DFT results

When the manganese iridium oxide Mn2IrO4 in Cmmm, No. 65 is calculated with r2SCAN meta-GGA, the unit cell volume (14 atoms) is 157.9 Å³.

We ran GGA-PBEsol on AuAg2In2 intermetallic in Aea2, No. 41 and found that its unit cell volume (20 atoms) is 411.9 Å³.

When ScAgAlSn intermetallic in Pmmm, No. 47 is calculated with SevenNet-l3i5 (machine-learned potential), the unit cell volume is 79.86 Å³ and the number of formula units Z is 1.

We ran r²SCAN+rVV10 on SbBr3 in Pnma, No. 62 and found that its unit cell volume is 531.5 Å³ and its number of atoms in the cell is 16.

We ran GGA-PBEsol on Ca2Mg3Al intermetallic in R-3m, No. 166 and found that its unit cell volume (hexagonal axes, Z = 3) is 461.3 Å³ and its volume per atom is 25.63 Å³.

When BaCoAgIn2 intermetallic in I4mm, No. 107 is calculated with GGA-PBEsol, the unit cell volume is 235.8 Å³ and the number of atoms in the cell is 10.

When Ta2MoGe2Si4 in C222, No. 21 is calculated with PET-OMat-S (machine-learned potential), the unit cell volume is 268.3 Å³ and the number of formula units Z is 2.

When the lithium magnesium chromium oxide Li3Mg2Cr3O8 in F222, No. 22 is calculated with r²SCAN+U, the unit cell volume (Z = 4) is 561.3 Å³.

We ran GFN1-xTB (tight binding) on Si in Ia-3 and found that its unit cell volume is 322.8 Å³ and its number of atoms in the cell is 16.

When Ti8CoZn3 intermetallic in P4/mmm, No. 123 is calculated with r2SCAN meta-GGA, the unit cell volume (Z = 1) is 188.1 Å³ and the volume per atom is 15.68 Å³.

When Al3P2Sb in Imm2, No. 44 is calculated with GGA-PBEsol, the unit cell volume (12 atoms) is 276.5 Å³.

We ran r²SCAN+rVV10 on K3RhH6F12 in R-3, No. 148 and found that its unit cell volume (hexagonal axes) is 791.3 Å³, its number of formula units Z is 3 and its volume per atom is 11.99 Å³.

When La5Ni2Sn4 intermetallic in Pbam, No. 55 is calculated with GGA-PBE, the unit cell volume is 589.8 Å³ and the number of formula units Z is 2.

We ran PBE+U on the strontium calcium manganese oxide Sr3CaMn4O12 in C2, No. 5 and found that its unit cell volume is 459.2 Å³ and its number of formula units Z is 2.

When MgZnPbSnTe4 in P2/m, No. 10 is calculated with GGA-PBEsol, the unit cell volume (Z = 1) is 225.1 Å³.

We ran PET-OMat-S (machine-learned potential) on the ruthenium gold aluminum boride Ru3AuAlB7 in Pm, No. 6 and found that its unit cell volume is 125.2 Å³ and its number of formula units Z is 1.

We ran BLYP on the beryllium aluminum oxide BeAl2O4 in Pnma, No. 62 and found that its unit cell volume (28 atoms) is 238.6 Å³ and its volume per atom is 8.520 Å³.

We ran MACE-MPA-0 (machine-learned potential) on ordered W0.5Mo0.5N in Pmm2, No. 25 and found that its unit cell volume is 39.45 Å³, its number of atoms in the cell is 4 and its volume per atom is 9.863 Å³.

When the strontium tin sulfide Sr2SnS3 in C2/c, No. 15 is calculated with HSE06 hybrid DFT, the unit cell volume is 647.0 Å³ and the number of atoms in the cell is 24.

We ran GGA-PBEsol on the rubidium mercury tin telluride Rb2HgSnTe4 in I-42m, No. 121 and found that its unit cell volume is 714.1 Å³, its number of atoms in the cell is 16 and its volume per atom is 44.63 Å³.

When ZrSiS in P4/nmm, No. 129 is calculated with PET-OMAD-S (machine-learned potential), the unit cell volume is 99.38 Å³ and the number of formula units Z is 2.

When ordered SnZr0.5Ti0.5O3 in Fm-3m, No. 225 is calculated with r2SCAN meta-GGA, the unit cell volume (40 atoms) is 523.9 Å³ and the volume per atom is 13.10 Å³.

We ran GGA-PBEsol on La2Pd2ZnCd in P-3m1 and found that its unit cell volume is 270.6 Å³ and its number of atoms in the cell is 12.

When PbCrGeO5 in C2/c, No. 15 is calculated with PBE+U, the unit cell volume is 416.0 Å³ and the number of atoms in the cell is 32.

When the niobium iridium tin antimonide Nb2Ir2SnSb in P-4m2, No. 115 is calculated with r2SCAN meta-GGA, the unit cell volume is 119.8 Å³ and the number of formula units Z is 1.

When Gd2MgGeO6 in P21/c, No. 14 is calculated with r2SCAN meta-GGA, the unit cell volume (Z = 2) is 223.6 Å³.

When the gallium indium antimonide GaIn2Sb3 in Cmcm, No. 63 is calculated with PET-MAD-S 1.6 (machine-learned potential) (remark: doubtful: it relaxed to a cell whose proportions differ from the given one's by over 8%), the unit cell volume is 761.6 Å³ and the number of formula units Z is 4.

When Ba2LuO3F in P4/nmm, No. 129 is calculated with SOGGA, the unit cell volume (14 atoms) is 244.8 Å³.

When BaNiPtInGe in P4/nmm, No. 129 is calculated with r2SCAN meta-GGA, the unit cell volume is 213.1 Å³, the number of atoms in the cell is 10 and the volume per atom is 21.31 Å³.

We ran r²SCAN+D4 on ScAlCO in P63mc, No. 186 and found that its unit cell volume (Z = 2) is 92.08 Å³ and its volume per atom is 11.51 Å³.

We ran r2SCAN meta-GGA on Cs2Pt(CO3)2 in C2/m, No. 12 and found that its unit cell volume (Z = 2) is 390.9 Å³ and its volume per atom is 17.77 Å³.

When the molybdenum tantalum nitride MoTaN2 in P63/mmc, No. 194 is calculated with LAK, the unit cell volume is 85.38 Å³ and the number of formula units Z is 2.